r2SCAN gives BaBAsO5 in P3121 (at 300 K) an isochoric heat capacity of 2.02 MJ/(m³ K).